First-principles data

When tetragonal Mg$_5$Sc (P4/mmm) is calculated with r2SCAN, the ΔE$_{hull}$ is 5 meV atom⁻¹, the cohesive energy is 2.11 eV atom⁻¹, the electronic density of states at the Fermi level N(E$_F$) is 0.47 per eV per atom, the γ$_{bare}$ is 6.66 mJ/(mol K²) and the density ρ is 2.02 g/cm³.
When hexagonal Mn$_3$Nb$_2$Ge (P6$_3$/mmc) is calculated with r2SCAN, the ΔE$_{hull}$ is 16 meV atom⁻¹, the cohesive energy is 4.64 eV atom⁻¹, the electronic density of states at the Fermi level N(E$_F$) is 0.66 per eV per atom, the γ$_{bare}$ is 9.30 mJ/(mol K²) and the density ρ is 7.97 g/cm³.
When tetragonal Ga$_2$In$_2$Ba (I4/mmm) is calculated with r2SCAN, the ΔE$_{hull}$ is 1 meV atom⁻¹, the cohesive energy is 3.01 eV atom⁻¹, the electronic density of states at the Fermi level N(E$_F$) is 0.19 per eV per atom, the γ$_{bare}$ is 2.20 mJ/(mol K²) and the density ρ is 6.49 g/cm³.
When RuRh3Zn2 (P4/mmm) is calculated with r2SCAN, the ΔE$_{hull}$ is 64 meV atom⁻¹, the cohesive energy is 4.49 eV atom⁻¹, the electronic density of states at the Fermi level N(E$_F$) is 0.59 per eV per atom, the γ$_{bare}$ is 8.40 mJ/(mol K²) and the density ρ is 11.14 g/cm³.
We ran r2SCAN on monoclinic PdCu$_3$O$_6$ (P2/m) and found that its ΔE$_{hull}$ is 53 meV atom⁻¹, its cohesive energy is 3.84 eV atom⁻¹, its electronic density of states at the Fermi level N(E$_F$) is 0.24 per eV per atom, its γ$_{bare}$ is 5.6 mJ/(mol K²) and its density ρ is 6.48 g/cm³.
When La6RhIrIn2 (R-3) is calculated with r2SCAN, the ΔE$_{hull}$ is 65 meV atom⁻¹, the cohesive energy is 4.70 eV atom⁻¹, the electronic density of states at the Fermi level N(E$_F$) is 0.83 per eV per atom, the γ$_{bare}$ is 19.7 mJ/(mol K²), the density ρ is 6.77 g/cm³ and the DFT+SOC formation energy is -0.596 eV atom⁻¹.
We ran r2SCAN on LaMgAg2Al (I-4m2) and found that its ΔE$_{hull}$ is 77 meV atom⁻¹, its cohesive energy is 3.27 eV atom⁻¹, its electronic density of states at the Fermi level N(E$_F$) is 0.83 per eV per atom, its γ$_{bare}$ is 9.80 mJ/(mol K²) and its density ρ is 5.95 g/cm³.
We ran r2SCAN on tetragonal GaZn$_3$Sr$_2$Ge$_4$ (P-4m2) and found that its ΔE$_{hull}$ is 19 meV atom⁻¹, its cohesive energy is 3.04 eV atom⁻¹, its electronic density of states at the Fermi level N(E$_F$) is 0.16 per eV per atom, its γ$_{bare}$ is 3.7 mJ/(mol K²) and its density ρ is 5.89 g/cm³.
We ran r2SCAN on orthorhombic ZnPt$_5$Sc$_6$ (Immm) and found that its ΔE$_{hull}$ is 6 meV atom⁻¹, its cohesive energy is 5.68 eV atom⁻¹, its electronic density of states at the Fermi level N(E$_F$) is 0.57 per eV per atom, its γ$_{bare}$ is 16.0 mJ/(mol K²), its density ρ is 10.18 g/cm³ and its DFT+SOC formation energy is -1.156 eV atom⁻¹.
We ran r2SCAN+rVV10 on monoclinic Bi$_2$IrBa$_6$ (P2$_1$/c) and found that its ΔE$_{hull}$ is 57 meV atom⁻¹, its cohesive energy is 3.61 eV atom⁻¹, its electronic density of states at the Fermi level N(E$_F$) is 0.24 per eV per atom, its γ$_{bare}$ is 5.13 mJ/(mol K²), its density ρ is 5.87 g/cm³ and its DFT+SOC formation energy is -0.698 eV atom⁻¹.
We ran r2SCAN on tetragonal Co$_2$LaSi$_2$ (P4/nmm) and found that its ΔE$_{hull}$ is 94 meV atom⁻¹, its cohesive energy is 5.10 eV atom⁻¹, its electronic density of states at the Fermi level N(E$_F$) is 0.68 per eV per atom, its γ$_{bare}$ is 8.05 mJ/(mol K²) and its density ρ is 6.58 g/cm³.
When tetragonal Ga$_2$Mg$_2$La (I4/mmm) is calculated with r2SCAN, the ΔE$_{hull}$ is 0.0 meV atom⁻¹, the cohesive energy is 3.13 eV atom⁻¹, the electronic density of states at the Fermi level N(E$_F$) is 0.33 per eV per atom, the γ$_{bare}$ is 3.85 mJ/(mol K²) and the density ρ is 4.74 g/cm³.
When orthorhombic AlZn$_2$Ti$_2$ (Cmmm) is calculated with r2SCAN, the ΔE$_{hull}$ is 21 meV atom⁻¹, the cohesive energy is 3.51 eV atom⁻¹, the electronic density of states at the Fermi level N(E$_F$) is 0.46 per eV per atom, the γ$_{bare}$ is 5.45 mJ/(mol K²) and the density ρ is 5.46 g/cm³.
When tetragonal CdPt$_5$P (P4/mmm) is calculated with r2SCAN, the ΔE$_{hull}$ is 0.0 meV atom⁻¹, the cohesive energy is 5.11 eV atom⁻¹, the electronic density of states at the Fermi level N(E$_F$) is 0.39 per eV per atom, the γ$_{bare}$ is 6.51 mJ/(mol K²), the density ρ is 16.9 g/cm³ and the DFT+SOC formation energy is -0.371 eV atom⁻¹.
We ran r2SCAN on V2RhGa (I4/mmm) and found that its ΔE$_{hull}$ is 8 meV atom⁻¹, its cohesive energy is 4.87 eV atom⁻¹, its electronic density of states at the Fermi level N(E$_F$) is 0.38 per eV per atom, its γ$_{bare}$ is 3.56 mJ/(mol K²) and its density ρ is 8.48 g/cm³.
When Co4ZnGa3 (P4/mmm) is calculated with r2SCAN, the ΔE$_{hull}$ is 24 meV atom⁻¹, the cohesive energy is 3.74 eV atom⁻¹, the electronic density of states at the Fermi level N(E$_F$) is 0.31 per eV per atom, the γ$_{bare}$ is 5.76 mJ/(mol K²) and the density ρ is 9.05 g/cm³.
When tetragonal In$_5$Zn$_3$Ba$_2$ (P-4m2) is calculated with r2SCAN, the ΔE$_{hull}$ is 56 meV atom⁻¹, the cohesive energy is 2.45 eV atom⁻¹, the electronic density of states at the Fermi level N(E$_F$) is 0.39 per eV per atom, the γ$_{bare}$ is 9.1 mJ/(mol K²) and the density ρ is 6.50 g/cm³.
We ran r2SCAN on YHf2Fe9 (R-3m) and found that its ΔE$_{hull}$ is 1 meV atom⁻¹, its cohesive energy is 5.04 eV atom⁻¹, its electronic density of states at the Fermi level N(E$_F$) is 0.45 per eV per atom, its γ$_{bare}$ is 12.7 mJ/(mol K²), its density ρ is 9.08 g/cm³ and its DFT+SOC formation energy is -0.137 eV atom⁻¹.
When cubic Zn$_4$CrSc (F-43m) is calculated with r2SCAN, the ΔE$_{hull}$ is 11 meV atom⁻¹, the cohesive energy is 2.49 eV atom⁻¹, the electronic density of states at the Fermi level N(E$_F$) is 0.22 per eV per atom, the γ$_{bare}$ is 3.12 mJ/(mol K²) and the density ρ is 6.50 g/cm³.
We ran r2SCAN on tetragonal CuRh$_9$Ta$_2$ (P4/mmm) and found that its ΔE$_{hull}$ is 27 meV atom⁻¹, its cohesive energy is 6.14 eV atom⁻¹, its electronic density of states at the Fermi level N(E$_F$) is 0.86 per eV per atom, its γ$_{bare}$ is 24.4 mJ/(mol K²), its density ρ is 13.27 g/cm³ and its DFT+SOC formation energy is -0.405 eV atom⁻¹.
When orthorhombic Ru$_6$NiTa$_5$ (Immm) is calculated with r2SCAN, the ΔE$_{hull}$ is 45 meV atom⁻¹, the cohesive energy is 7.21 eV atom⁻¹, the electronic density of states at the Fermi level N(E$_F$) is 0.52 per eV per atom, the γ$_{bare}$ is 14.6 mJ/(mol K²), the density ρ is 14.28 g/cm³ and the DFT+SOC formation energy is -0.371 eV atom⁻¹.
We ran r2SCAN on tetragonal Sn$_3$Cu$_4$La$_2$Ge (P-4m2) and found that its ΔE$_{hull}$ is 31 meV atom⁻¹, its cohesive energy is 4.20 eV atom⁻¹, its electronic density of states at the Fermi level N(E$_F$) is 0.35 per eV per atom, its γ$_{bare}$ is 8.3 mJ/(mol K²), its density ρ is 7.71 g/cm³ and its DFT+SOC formation energy is -0.495 eV atom⁻¹.
We ran r2SCAN on orthorhombic Nb$_4$CAs$_2$ (Pbam) and found that its ΔE$_{hull}$ is 59 meV atom⁻¹, its cohesive energy is 6.24 eV atom⁻¹, its electronic density of states at the Fermi level N(E$_F$) is 0.42 per eV per atom, its γ$_{bare}$ is 6.93 mJ/(mol K²) and its density ρ is 7.90 g/cm³.
When MnCo4Ga5 (P4/mmm) is calculated with r2SCAN, the ΔE$_{hull}$ is 33 meV atom⁻¹, the cohesive energy is 3.81 eV atom⁻¹, the electronic density of states at the Fermi level N(E$_F$) is 0.36 per eV per atom, the γ$_{bare}$ is 8.4 mJ/(mol K²) and the density ρ is 8.79 g/cm³.